First-principles data

La2Fe2O7 (Fd-3m) by r2SCAN+U => computed band gap of the insulating spin channel 2.29 eV
Ba2LaPtO6 (Fm-3m) by r²SCAN => computed band gap of the insulating spin channel 3.10 eV